Compound; Space group; Method; Remark; Result
SrMnN2; I-42d; r²SCAN; -; cell volume V (Z = 4) 226.1 Å³
Cs2KCl3; P-3m1; GGA-PBEsol; -; cell volume V (6 atoms) 223.8 Å³
KAlO2; Pbca; GGA-PBEsol; -; "cell volume V 910.7 Å³; number of formula units Z 16"
SrSnGe; P3m1; r²SCAN+rVV10; -; "cell volume V 86.46 Å³; number of formula units Z 1"
rhombohedral Bi2Se3; R-3m; GFN1-xTB (tight binding); -; "cell volume V (hexagonal axes) 385.2 Å³; number of formula units Z 3"
RbCsO6; Cmmm; GGA-PBEsol; -; "cell volume V (16 atoms) 310.7 Å³; volume per atom 19.42 Å³"
α-quartz SiO2; -; GGA-PBE; -; "cell volume V (9 atoms) 120.4 Å³; volume per atom 13.38 Å³"
PtAl2In2Ga; P-4m2; HSE; -; cell volume V (6 atoms) 122.9 Å³
Ca2BiNbO6; Amm2; r²SCAN; -; cell volume V (Z = 2) 420.2 Å³
ZrGe2SiO8; P3; rigid-ion Morse (force field); -; "cell volume V 262.4 Å³; number of atoms in the cell 12; volume per atom 21.87 Å³"
Ta2S5; C2/m; PET-OMAD-S (machine-learned potential); doubtful: it relaxed to a cell whose proportions differ from the given one's by over 8%; cell volume V (Z = 2) 334.2 Å³
LuMg4O4N; I4/mmm; HSE; -; "cell volume V 210.2 Å³; number of atoms in the cell 20; volume per atom 10.51 Å³"
LiYZrO4; Pca21; r²SCAN; -; cell volume V (28 atoms) 350.3 Å³
chalcopyrite ZnSnAs2; I-42d; PBE+D3; -; "cell volume V 405.9 Å³; number of atoms in the cell 16"
TaNb2Sn3Se6; P-62m; r²SCAN; -; "cell volume V 284.7 Å³; number of formula units Z 1; volume per atom 23.73 Å³"
TaNiP2; Pnma; r²SCAN; -; "cell volume V 218.2 Å³; number of formula units Z 4"
VSi; Cmmm; PET-OMat-S (machine-learned potential); -; "cell volume V 51.89 Å³; number of atoms in the cell 4"
defect chalcopyrite CdAl2S4; I-4; GGA-PBEsol; -; cell volume V (Z = 2) 309.4 Å³
MgAgInSn; P3m1; r²SCAN+SOC; -; "cell volume V 97.75 Å³; number of formula units Z 1"
Sc5Co2Sn; I4/mcm; r²SCAN; -; "cell volume V 655.0 Å³; number of atoms in the cell 32"
Mn2SnSe4; P2/m; GGA-PBEsol; doubtful: it relaxed to a cell whose proportions differ from the given one's by over 8%; cell volume V (7 atoms) 149.7 Å³
SiS2-type BeCl2; -; rev-vdW-DF2; -; cell volume V (Z = 4) 262.2 Å³
Y2CrN3; C2/m; GGA-PBEsol; -; "cell volume V (12 atoms) 151.2 Å³; volume per atom 12.60 Å³"
Nb3SIBr3Cl3; P3m1; r²SCAN+rVV10; -; cell volume V (11 atoms) 275.2 Å³